{"compound": "α-Mg2SiO4", "system": "temperature: 300, grain: 20", "observed": "thermal conductivity = 5.06 W/(m K) (forsterite)", "method": "Boltzmann equation in PET-MAD, on a structure that the potential relaxed and DFT didn't", "average lattice thermal conductivity at room temperature from the Boltzmann transport equation with a machine-learned potential [W/(m·K)]": 9.90, "lattice contribution to the thermal conductivity at room temperature, maximum over all directions (Boltzmann transport, machine-learnt potential) [W/(m·K)]": 12.79, "κL along the lowest-κ direction at room temperature (MLIP, BTE) [W/(m·K)]": 5.84, "κL anisotropy (max/min) at room temperature from the phonon BTE with an ML potential": 2.19, "mean phonon thermal conductivity κph at room temperature for isotopically pure material (Boltzmann transport, machine-learned force field) [W/(m·K)]": 10.03, "MLIP-BTE average phonon linewidth normalized by frequency at room temperature [%]": 1.33}
{"compound": "MgZnSiO4", "space_group": "Imma, orthorhombic", "system": "temperature: 300, grain: 20", "method": "Boltzmann equation in PET-MAD, on a structure that the potential relaxed and DFT didn't", "average lattice thermal conductivity at room temperature from the Boltzmann transport equation with a machine-learned potential [W/(m·K)]": 10.38, "lattice contribution to the thermal conductivity at room temperature, maximum over all directions (Boltzmann transport, machine-learnt potential) [W/(m·K)]": 10.48, "κL along the lowest-κ direction at room temperature (MLIP, BTE) [W/(m·K)]": 10.28, "κL anisotropy (max/min) at room temperature from the phonon BTE with an ML potential": 1.02, "mean phonon thermal conductivity κph at room temperature for isotopically pure material (Boltzmann transport, machine-learned force field) [W/(m·K)]": 10.62, "MLIP-BTE average phonon linewidth normalized by frequency at room temperature [%]": 1.69}